Calculated properties

Crystal  Symmetry  Method  m_e* (DOS) [m₀]  Effective DOS N_c (T = 300 K) [per cm³]  gap to the next-higher conduction band [eV]  Effective hole mass [m₀]  Hole DOS effective mass [m₀]  Valence-band effective DOS at room temperature [per cm³]
Sr2ZrF8  C2/m  r2SCAN meta-GGA  18  1.9e+21  0.14  19  22  2.6e+21
NaLiTlBr3  P21/m  r2SCAN+rVV10  0.75  1.6e+19  0.39  1.7  2.9  1.3e+20